Computed values

compound	symmetry	case	theory	remark	result	measured
flinkite (Mn3(AsO4)(OH)4)	-	-	r²SCAN+U	-	distance to the convex hull 0.0 meV/atom; D_calc 3.69 g/cm³	density 3.87 g/cm³ (flinkite, single crystal)
tetragonal RbKBa2P2 (rubidium potassium barium phosphide)	P-4m2, no. 115	-	PET-OMat-S (machine-learned potential)	-	elastic stiffness coefficient c44 4.85 GPa; Poisson's ratio (Hill) 0.346; isotropic aggregate VP 3.234 km s⁻¹; polycrystalline transverse sound velocity 1.570 km s⁻¹; Debye temperature from elastic constants 155.0 K	-
tetragonal Zn2CdAl2 intermetallic	I4/mmm, no. 139	-	vdW-DF-cx	-	heat of formation 0.11 eV atom⁻¹	-
hexagonal NaAlAsH	P63mc, no. 186	-	PBEsol+D3(BJ)-ATM	-	lowest Γ-point phonon frequency excluding acoustic modes (imaginary reported as negative) 65.94 cm⁻¹; average high-frequency dielectric constant 6.782; isotropically averaged refractive index n(λ → ∞) 2.604; birefringence (ne − no) -0.477	-
triclinic C9H13N5O6	P-1, no. 2	-	r²SCAN+rVV10	-	electron DOS effective mass 5.2 mₑ; NC (300 K) 2.9e+20 per cm³; spacing of the two lowest CBs 0.30 eV; effective mass of a hole (m*h) 6.7 mₑ; mh* (DOS) 7.3 mₑ; Nv at room temperature 5e+20 per cm³	-
monoclinic Ca4GeBi	C2/c, no. 15	-	DFT (r2SCAN)	-	Bi NQCC (absolute value) 194 MHz; highest pure quadrupole resonance frequency of bismuth 31.5 MHz	-
monoclinic W2SeTe3	Pm, no. 6	2D form, number of layers: 1	HSE06+D3(BJ)	doubtful: it includes the strain energy of another functional's geometry	heat of formation -0.04 eV atom⁻¹	-
Cs2Ac2PuO6	C2/m	-	DFT (r2SCAN)	-	mh* along b 21 mₑ; hole mass 16° off [10−1] 32 mₑ	-
rhombohedral Ca2La2Pt3 intermetallic	R-3m, no. 166	-	DFT (r2SCAN)	-	interband contribution to ε2 at 3 eV 11; interband contribution to ε2 at 5 eV 8.5	-
LaScCu2Si2	P-3m1	(10-12) surface, ending in Si over Cu	DFT (r2SCAN)	-	γ_surf 1.26 J m-2	-
Fr2Na3Br5	C2/m	(010) surface, 4.7 Å film	rMS-RPBEl	-	E_vac − E_CBM 1.04 eV	-
rhombohedral FrBiSe2 (francium bismuth selenide)	R-3m, no. 166	-	r²SCAN+rVV10 shifted to the HSE06 gap	-	calculated absorption onset relative to the band gap 0.63 eV; direct absorption onset at α = 10 μm⁻¹ 2.43 eV; direct absorption coefficient at 589 nm 0.56 per μm; η_max of an ideal 0.5 μm thick solar cell (direct transitions only) 14.1 %	-
cubic Ti3Sn intermetallic	Pm-3m, no. 221	under +3.38% shear between [110] and [001]	AM05	-	calculated band-gap energy 0.00 eV	-
C18H20N4O4	P1	-	r²SCAN+rVV10	-	11 component of the elastic stiffness tensor in Voigt notation 28.8 GPa; 12 component of the elastic stiffness tensor in Voigt notation 12.2 GPa; 13 component of the elastic stiffness tensor in Voigt notation 7.1 GPa; 22 component of the elastic stiffness tensor in Voigt notation 19.0 GPa; 23 component of the elastic stiffness tensor in Voigt notation 10.8 GPa; 33 component of the elastic stiffness tensor in Voigt notation 41.8 GPa	-
rhombohedral Zr2Ti2NbN5 (zirconium titanium niobium nitride)	R3m, no. 160	neutral niobium-on-zirconium antisite (Nb_{Zr}) (site 2 of 2), 40-site supercell	hybrid DFT (HSE06)	doubtful: the cells may differ in a second way, such as a distortion that only some of them made, so their differences needn't come from the stated change	average DOS within approximately ±0.4 eV of the Fermi level 0.305 states/eV per atom	-
C8HN4O2Rb	P21/c	(001) surface, ending in N over C, from the bulk band edges	r²SCAN+rVV10	-	E_vac − E_CBM 5.12 eV	-
monoclinic KAuSn intermetallic	C2/m, no. 12	-	the Boltzmann equation for a metal (on r²SCAN's electron-phonon coupling, with PBEsol's spin-orbit correction)	-	electronic mean free path ℓ at room temperature from r²SCAN, with any spin–orbit coupling correction included 6.2 nm; phonon-limited electrical resistivity at room temperature (r2SCAN, including any spin-orbit correction) 52.18 uOhm cm; line resistivity at 8 nm linewidth and 300 K (square cross-section, r2SCAN with any spin-orbit coupling correction) 54.0 uOhm cm; electron mean free time in the Drude model at room temperature 8.4 fs; resistivity along the most resistive direction divided by that along the least resistive (r²SCAN, any spin-orbit correction included) 4.75; r2SCAN electron-phonon resistivity at room temperature in the lowest-resistivity direction, including any SOC correction 35.54 uOhm cm	-
monoclinic CuBSeS	Cc, no. 9	neutral sulfur vacancy (V_{S}), S-rich regime	DFT (r2SCAN)	-	E_f 3.11 eV	-
BiCuIrO5	Cc	-	DFT (r2SCAN)	-	relative change in magnetic moment per unit volumetric strain, (dM/M)/(dV/V) 1.74; bulk modulus (K) 123 GPa	-
tetragonal Li6ZnO4 (lithium zinc oxide)	P42/nmc, no. 137	-	DFT (r2SCAN)	-	highest polar LO phonon frequency 741 cm⁻¹	-
Zr(Te0.7405S0.2595)2	P-3m1, no. 164	random mixed crystal	r²SCAN+rVV10	-	heat of formation -1.23 eV atom⁻¹	-
aluminum calcium boron oxynitride glass (Al0.65Ca0.19B0.16O1.302N0.069)	-	-	r²SCAN+rVV10	a learned potential made the glass	harmonic specific heat at 500 K 0.998 J g⁻¹ K⁻¹; harmonic specific heat at 600 K 1.05 J g⁻¹ K⁻¹	-
monoclinic BaCuScSe3 (barium copper scandium selenide)	P21/m, no. 11	-	hybrid DFT (HSE06)	-	calculated min. direct gap 1.24 eV; calculated band gap with SOC 1.22 eV	-
LuTi2Ga4	I4/mmm	-	rMS-RPBEl	-	average DOS within approximately ±0.2 eV of the Fermi level 0.763 states/eV per atom	-